Calculated properties

| Compound | Symmetry | Method | Result | expt. |
|---|---|---|---|---|
| K6CdBr8 | Fm-3m | r²SCAN+rVV10 shifted to the HSE06 gap | refractive index extrapolated to infinite wavelength 1.64; optical permittivity ε$_{opt}$ 2.69; index of refraction n for 589 nm light 1.67; V$_{d}$ 33; threshold energy for direct absorption of 1 per micrometer 4.83 eV; calculated excess of the optical onset over the energy gap 0.16 eV | - |
| chalcopyrite copper gallium diselenide | - | r²SCAN shifted to the HSE06 gap | refractive index extrapolated to infinite wavelength 2.86; optical permittivity ε$_{opt}$ 8.16; index of refraction n for 589 nm light 3.18; birefringence Δn at long wavelengths 0.010; birefringence at a wavelength of 589 nm 0.062; threshold energy for direct absorption of 1 per micrometer 1.44 eV | refractive index 2.97 (single crystal, at 810 nm, at 1.53 eV), electronic permittivity 7.3 (chalcopyrite, from refractive index squared), size of the birefringence 0.007 (ne > no) |
| KNaCuSi$_{4}$O$_{10}$ | P$\bar{1}$ | r²SCAN shifted to the HSE06 gap | refractive index extrapolated to infinite wavelength 1.53; optical permittivity ε$_{opt}$ 2.33; index of refraction n for 589 nm light 1.54; birefringence Δn at long wavelengths 0.033; birefringence at a wavelength of 589 nm 0.036; V$_{d}$ 75 | refractive index 1.574 (litidionite, triclinic, at 589 nm, single value) |
| Al$_{3}$AsSe$_{3}$ | Cm | r²SCAN+rVV10 shifted to the HSE06 gap | refractive index extrapolated to infinite wavelength 2.48; optical permittivity ε$_{opt}$ 6.14; index of refraction n for 589 nm light 2.62; birefringence Δn at long wavelengths 0.037; birefringence at a wavelength of 589 nm 0.032; threshold energy for direct absorption of 1 per micrometer 3.08 eV | - |
| Bi2AlNa3 | Ibam | r²SCAN shifted to the HSE06 gap + SOC | refractive index extrapolated to infinite wavelength 3.81; optical permittivity ε$_{opt}$ 14.5; index of refraction n for 589 nm light 3.63; birefringence Δn at long wavelengths 0.590; birefringence at a wavelength of 589 nm 0.708; threshold energy for direct absorption of 1 per micrometer 0.57 eV | - |
| CsAmCl$_{6}$ | R$\bar{3}$m | r²SCAN+rVV10 shifted to the HSE06 gap | refractive index extrapolated to infinite wavelength 2.07; optical permittivity ε$_{opt}$ 4.28; index of refraction n for 589 nm light 2.60; birefringence Δn at long wavelengths 0.049; birefringence at a wavelength of 589 nm 0.330; threshold energy for direct absorption of 1 per micrometer 1.69 eV | - |
| Na$_{2}$Tl$_{2}$PdO$_{6}$ | C2/m | r²SCAN shifted to the HSE06 gap | refractive index extrapolated to infinite wavelength 2.27; optical permittivity ε$_{opt}$ 5.17; index of refraction n for 589 nm light 2.42; birefringence Δn at long wavelengths 0.320; birefringence at a wavelength of 589 nm 0.393; V$_{d}$ 11 | - |
| Cu$_{4}$ZrSe$_{4}$ | I$\bar{4}$2m | r²SCAN shifted to the HSE06 gap | refractive index extrapolated to infinite wavelength 2.80; optical permittivity ε$_{opt}$ 7.85; index of refraction n for 589 nm light 3.11; birefringence Δn at long wavelengths 0.013; birefringence at a wavelength of 589 nm 0.017; threshold energy for direct absorption of 1 per micrometer 2.55 eV | - |
| CaMn$_{2}$O$_{6}$ | C2/m | r²SCAN+U shifted to the HSE06 gap | refractive index extrapolated to infinite wavelength 2.57; optical permittivity ε$_{opt}$ 6.58; index of refraction n for 589 nm light 3.68; birefringence Δn at long wavelengths 0.595; birefringence at a wavelength of 589 nm 3.016; threshold energy for direct absorption of 1 per micrometer 1.88 eV | - |
| AuGaSe$_{2}$ | Cc | r²SCAN+rVV10 shifted to the HSE06 gap | refractive index extrapolated to infinite wavelength 2.88; optical permittivity ε$_{opt}$ 8.28; index of refraction n for 589 nm light 3.21; birefringence Δn at long wavelengths 0.199; birefringence at a wavelength of 589 nm 0.174; threshold energy for direct absorption of 1 per micrometer 2.46 eV | - |
| cation-ordered orthorhombic zinc titanium nitride | - | r²SCAN shifted to the HSE06 gap | refractive index extrapolated to infinite wavelength 2.57; optical permittivity ε$_{opt}$ 6.62; index of refraction n for 589 nm light 2.71; birefringence Δn at long wavelengths 0.051; birefringence at a wavelength of 589 nm 0.071; V$_{d}$ 16 | - |
| RbPuO3Cl | P21/m | r²SCAN shifted to the HSE06 gap | refractive index extrapolated to infinite wavelength 1.91; optical permittivity ε$_{opt}$ 3.66; index of refraction n for 589 nm light 2.02; birefringence Δn at long wavelengths 0.112; birefringence at a wavelength of 589 nm 0.171; V$_{d}$ 7.9 | - |
| C10H6Cl6CuN2 | C2/c | r²SCAN+rVV10 shifted to the HSE06 gap | refractive index extrapolated to infinite wavelength 1.78; optical permittivity ε$_{opt}$ 3.15; index of refraction n for 589 nm light 1.82; birefringence Δn at long wavelengths 0.164; birefringence at a wavelength of 589 nm 0.166; V$_{d}$ 24 | - |
| Zr2FePdSb2 | I-42d | r²SCAN shifted to the HSE06 gap | refractive index extrapolated to infinite wavelength 4.13; optical permittivity ε$_{opt}$ 17.1; index of refraction n for 589 nm light 6.25; birefringence Δn at long wavelengths 0.007; birefringence at a wavelength of 589 nm 0.072; threshold energy for direct absorption of 1 per micrometer 1.83 eV | - |
| TlAg$_{2}$SrCl$_{8}$ | P2/m | r²SCAN+rVV10 shifted to the HSE06 gap | refractive index extrapolated to infinite wavelength 2.99; optical permittivity ε$_{opt}$ 8.92; index of refraction n for 589 nm light 2.15; birefringence Δn at long wavelengths 2.181; birefringence at a wavelength of 589 nm 1.059; threshold energy for direct absorption of 1 per micrometer 0.70 eV | - |
| CdLuRbSe3 | Cmcm | r²SCAN+rVV10 shifted to the HSE06 gap | refractive index extrapolated to infinite wavelength 2.34; optical permittivity ε$_{opt}$ 5.45; index of refraction n for 589 nm light 2.48; birefringence Δn at long wavelengths 0.139; birefringence at a wavelength of 589 nm 0.177; V$_{d}$ 12 | - |